Simulation summary

## double perovskite Ba2ScNbO6 in Fm-3m, (110) surface, ending in half a plane of O over half a plane of O and Ba2ScNbO2
r²SCAN results
surface energy per unit area: 1.37 J m⁻²

## Hf₃P(011) in Cmcm
r²SCAN results
surface energy per unit area: 2.09 J m⁻²

## Ga₈Rh₃Y₃(010) in Immm
r²SCAN results
surface energy per unit area: 1.42 J m⁻²

## AlBrF4 in P21/c, (210) surface
r²SCAN results
surface energy per unit area: 0.43 J m⁻²

## Ba₅Mn₄O₂₁Y₈(110) in I4/m
r²SCAN results
surface energy per unit area: 1.06 J m⁻²

## Ga₄Ru₄Sr₃(110) in I4̄3m, top layer half a plane of Sr, then Ga
r²SCAN results
surface energy per unit area: 1.22 J m⁻²

## orthorhombic zirconium tungstate phosphate(010), top layer 2 O, then 2 O (out of WO₂), W (out of WO₂) and 2 P
r²SCAN results
surface energy per unit area: 1.05 J m⁻²

## K2MgMn2P2F2 in I4/mmm, (116) surface
r²SCAN results
remark: perhaps lowered by a distortion
surface energy per unit area: 0.68 J m⁻²

## BaMo₂O₉Te(001) in P2₁, top layer O, then Te
r²SCAN results
surface energy per unit area: 0.44 J m⁻²

## Cu₂MoTi₃(110) in P4/mmm, 8.9 Å thick layer
SevenNet-0 (machine-learned potential) results
surface energy per unit area: 1.56 J m⁻²

## Cu3In in Pmmn, (100) surface
r²SCAN results
surface energy per unit area: 1.17 J m⁻²

## GaV2O5 in C2/c, (001) surface, ending in half a plane of V over O
r2SCAN+U results
surface energy per unit area: 0.96 J m⁻²

## Co₃GeNi₄(101̄7) in R3̄m
r²SCAN results
surface energy per unit area: 2.14 J m⁻²

## Mg2AuAg in Fm-3m, (110) surface, 6.9 Å film
WC results
remark: doubtful: it includes the strain energy of another functional's geometry
surface energy per unit area: 0.96 J m⁻²

## UNCl in P4/nmm, (001) surface, ending in Cl over U
r²SCAN results
surface energy per unit area: 0.20 J m⁻²

## AgGaSTe(010) in Cc, top layer Ag, then Te
r2SCAN+rVV10 results
surface energy per unit area: 0.45 J m⁻²

## AsGe₂Te₄(101̄) in C2/m
r2SCAN+rVV10 results
surface energy per unit area: 0.32 J m⁻²

## β-gallium oxide hydroxide(001)
r²SCAN results
remark: may be polar
surface energy per unit area: 0.94 J m⁻²

## Ga2V2O7 in C2/m, (110) surface, 14.6 Å film
SCAN+rVV10 results
remark: doubtful: it includes the strain energy of another functional's geometry
surface energy per unit area: 0.96 J m⁻²

## Cu₂Ir₃(0001) in R3̄m, 10.7 Å thick layer
optB88-vdW results
remark: doubtful: it includes the strain energy of another functional's geometry
surface energy per unit area: 2.47 J m⁻²

## S₃SbY(010) in P2₁/m, 12.2 Å thick layer
PET-OMAD-S (machine-learned potential) results
surface energy per unit area: 0.58 J m⁻²

## RhInBi in F-43m, (110) surface, 6.8 Å film
SG4 results
remark: doubtful: it includes the strain energy of another functional's geometry
surface energy per unit area: 0.88 J m⁻²

## lutetium disilicate(010) in P2₁/c, top layer O, then O and Lu
r²SCAN results
surface energy per unit area: 1.24 J m⁻²

## AgInSn₃(100) in C2/m, 9.2 Å thick layer
LDA results
remark: doubtful: it includes the strain energy of another functional's geometry
surface energy per unit area: 0.50 J m⁻²